Formula, Space group, Theory, Electronic DOS at the Fermi energy [per eV per atom]
MnCrZr, Pm, r²SCAN, 0.69
Mo5VTa4, P4/mmm, r²SCAN, 0.64
Au3Sr3Ba, Cmcm, r²SCAN, 0.73
La2Rh3PdGe4, P-4m2, r²SCAN, 0.67
AlNbNi2, P6_3/mmc, r²SCAN, 0.51
AgSe, Cmcm, r²SCAN+rVV10, 0.34
CaB6, Pm-3m, r²SCAN, 0.015
Fe3NiRh2, Cmmm, r²SCAN, 0.82
Au6BaSb2, P4/mmm, r²SCAN, 0.25
NbNiRhCu, I-4m2, r²SCAN, 0.47
InCuDy, P-62m, r²SCAN, 0.36
AuNi2La, Pmma, r²SCAN, 0.48
Ni6La12P, Im-3, r²SCAN, 1.14
Al3InSc6, P2_1/m, r²SCAN, 0.71
Sn6Te5Se, C2/m, r²SCAN+rVV10, 0.006
Sn7CuTi10, P-31m, r²SCAN, 0.67
Mo2W3Ta2, R-3m, r²SCAN, 0.39
GaFeZr, Imma, r²SCAN, 0.59
Pd13S3, Fd-3m, r²SCAN, 0.72
PdCoRe6, P-6m2, r²SCAN, 0.51
MoVNbTi, F-43m, r²SCAN, 0.84
Al2InBa8, Immm, r²SCAN, 0.48
PdRu2Lu3, P4/mmm, r²SCAN, 0.35
ZnRh5W4, P4/mmm, r²SCAN, 0.45
ScYSb, P4/nmm, r²SCAN, 0.63
Zn4Ni3Mg, P4/mmm, r²SCAN, 0.42
Pt2SrBa, Amm2, r²SCAN, 0.10
Au2Sc7Se2, Imm2, r²SCAN, 0.69
PtInGa, P-62m, r²SCAN, 0.40
Ag4PoSe, Amm2, r²SCAN, 0.013
PdIr5Zr6, P2/m, r²SCAN, 0.66
SrAg11Zn, C2/m, r²SCAN, 0.29